Simulation summary

LAK predicts that A15 Nb3Al (space group Pm-3n, No. 223) has a unit-cell volume (8 atoms) of 145.0 Å³. PET-OMat-S (machine-learned potential) predicts that Ba2Ag2Pd2Sb3 (space group I-4m2) has a unit cell volume (18 atoms) of 503.2 Å³. PET-OMat-S (machine-learned potential) predicts that LaRuCoB2 (space group I-4m2, No. 119) has a unit-cell volume of 145.7 Å³, a number of atoms in the cell of 10 and a volume per atom of 14.57 Å³. DFT (PBEsol) gives TiRuCoGe (space group F-43m, No. 216) a volume of the conventional unit cell of 206.5 Å³ and a number of formula units Z of 4. EAM (force field) predicts that Ta3Fe (space group Pm-3n, No. 223) has a cell volume of 132.7 Å³ and a number of formula units Z of 2. DFT (r2SCAN) predicts that CuZn2Al (space group Pmm2) has a unit cell volume of 54.24 Å³ and a number of atoms in the cell of 4. DFT (PBEsol) predicts that VTiNbN3 (space group I4mm, No. 107) has a unit cell volume of 114.1 Å³ and a number of formula units Z of 2. DFT (r2SCAN) predicts that LiSrGa4 (space group P-6m2, No. 187) has a unit-cell volume (6 atoms) of 122.5 Å³ and a volume per atom of 20.41 Å³. WC gives Ba2Al2O5 (space group P4/mmm, No. 123) a volume of the unit cell of 119.8 Å³ and a number of formula units Z of 1. DFT (r2SCAN) gives Tc2OsZn (space group Fm-3m, No. 225) a unit cell volume (Z = 4) of 225.4 Å³. DFT (PBEsol) gives Mg2CdZn2Te5 (space group I-4m2, No. 119) a unit cell volume of 625.3 Å³ and a number of formula units Z of 2. DFT (r2SCAN) gives V3Mn (space group P4/mmm, No. 123) a volume of the unit cell of 49.56 Å³ and a number of formula units Z of 1. DFT (r2SCAN) gives ZrN (space group P63/mmc) a unit-cell volume (Z = 4) of 98.24 Å³ and a volume per atom of 12.28 Å³. DFT (r2SCAN) predicts that ordered K0.875Li0.125ScCl2F2 (space group Fmm2, No. 42) has a unit-cell volume (192 atoms) of 4216 Å³. CHGNet 0.3.0 (machine-learned potential) gives ScPd2In2 (space group P-3m1, No. 164) a volume of the conventional unit cell of 102.3 Å³ and a number of atoms in the cell of 5. hybrid DFT (HSE06) predicts that ordered Hg0.5Zn0.5S (space group Pmn21, No. 31) has a unit-cell volume of 181.8 Å³, a number of atoms in the cell of 8 and a volume per atom of 22.72 Å³. MACE-MPA-0 (machine-learned potential) gives Au2O3 (space group Fdd2, No. 43) a volume of the unit cell (Z = 8) of 565.8 Å³. r2SCAN+rVV10 gives TiTaSe4 (space group C2/m) a cell volume V (12 atoms) of 266.5 Å³ and a volume per atom of 22.21 Å³. r2SCAN+rVV10 gives vacancy-ordered double perovskite Rb2PdBr6 a volume of the conventional unit cell of 1100 Å³ and a number of formula units Z of 4. hybrid DFT (HSE06) predicts that Ag5Al (space group P4/mmm, No. 123) has a unit cell volume of 103.6 Å³ and a number of atoms in the cell of 6. PET-OMat-S (machine-learned potential) predicts that VCoSi (space group P-62m) has a unit cell volume of 109.0 Å³ and a number of formula units Z of 3. r2SCAN+U predicts that Fe2TiO5 (space group Pbcn) has a volume of the conventional unit cell (Z = 4) of 338.6 Å³ and a volume per atom of 10.58 Å³. DFT (r2SCAN) predicts that LuMoN2 (space group R-3m, No. 166) has a cell volume V (hexagonal axes, 12 atoms) of 136.6 Å³. r2SCAN+rVV10 gives Tl6SnCl8 (space group R-3, No. 148) a volume of the conventional unit cell (hexagonal axes, Z = 3) of 1394 Å³. PET-OMAD-S (machine-learned potential) predicts that BeSnPAs (space group Cc) has a conventional cell volume (16 atoms) of 330.5 Å³. DFT (r2SCAN) predicts that W2Co3Cu2Ni (space group C2, No. 5) has a unit cell volume of 190.8 Å³ and a number of atoms in the cell of 16. TM predicts that ZrTi2Al4 (space group I4/mmm) has a cell volume V of 237.4 Å³ and a number of formula units Z of 2. PET-OMAD-S (machine-learned potential) gives IrGe (space group Pnma, No. 62) a unit cell volume (8 atoms) of 123.0 Å³ and a volume per atom of 15.37 Å³. r2SCAN+rVV10 gives Sb3AsSe3 (space group R3m) a unit cell volume (hexagonal axes, 21 atoms) of 656.6 Å³. PET-OMat-S (machine-learned potential) predicts that Zr2SeS (space group Aem2) has a unit cell volume of 623.7 Å³, a number of formula units Z of 8 and a volume per atom of 19.49 Å³. hybrid DFT (HSE06) predicts that In2Te (space group R-3m, No. 166) has a unit cell volume (hexagonal axes, 18 atoms) of 577.3 Å³ and a volume per atom of 32.07 Å³. SevenNet-l3i5 (machine-learned potential) predicts that LiGaO2 (space group P41212, No. 92) has a cell volume V (Z = 4) of 186.8 Å³ and a volume per atom of 11.67 Å³.